DFT results

Compound & Symmetry & System & Method & Remark & Result \\
\hline
LaMg3PtRh2Y2 & Amm2, No. 38 & - & DFT-r2SCAN & metallic, and in good metals electrons carry most of the heat & Pugh's ratio B/G 2.71; P-wave velocity V_P 4.24 km/s; transverse sound velocity 2.11 km/s; Debye sound velocity v_D 2.37 km/s; Θ_D 254 K; κ_L,min 0.61 W/m-K \\
Mg2NiRhSb2 & Ibam, No. 72 & (0 1 0) face, 18.6 Å film & DFT-HSE06 & - & E_vac − E_F 4.01 eV \\
O3Sr5 & Cmcm, No. 63 & - & DFT-r2SCAN & - & maximum atomic magnetic moment μ_max 0.08 μB; magnetisation μ_0M 0.00 T; spin polarization ratio at the Fermi energy (absolute value) 15 %; lowest energy among non-FM spin configurations, referenced to FM 59 meV per magnetic atom \\
C8H20Br4N2Pb & P2_1/c, No. 14 & - & r²SCAN+rVV10 & - & ∂E_g/∂p -74.3 meV/GPa; calculated band gap volume deformation potential 0.99 eV; calculated a_V (lowest direct gap) 0.97 eV; bulk modulus 13.3 GPa \\
C7H6ClFN2S & P-1, No. 2 & - & r²SCAN+rVV10 & - & number of electrons in occupied 2p states per C atom 2.6; occupied C 2p band center relative to the valence band maximum -5.50 eV; number of electrons in occupied 1s states per H atom 0.6; occupied H 1s band center relative to the valence band maximum -7.01 eV; number of electrons in occupied 2p states per N atom 3.9; occupied N 2p band center relative to the valence band maximum -5.87 eV \\
Ba7Ir6O19 & C2/m & (111) surface, ending in Ba over O, from the bulk band edges & DFT-r2SCAN & - & CBM depth below vacuum 2.82 eV \\
Ni3Pt5 & R-3m, No. 166 & - & EAM (force field) & - & lowest zone-center optical phonon frequency (negative if imaginary) 65.87 cm-1 \\
GaMg2N4Sb & Pmn2_1, No. 31 & substitutional Al on the Mg site (Al_{Mg}) & DFT-HSE06 & - & donor level (+/0) above E_v 2.61 eV; donor level (+/0) below E_c 0.03 eV \\